First-principles data

MS2 predicts that Ge3Si in P-4m2 (+3% biaxial strain in the (001) plane) has a volume of 23 Å³ per atom.